We ran LDA on Pt2CuAg5 in I4/mmm (remark: doubtful: it includes the strain energy of another functional's geometry) and found that its ΔE_mix vs. Pm-3m PtCu3 and Pm-3m PtAg3 is 43.15 meV per atom.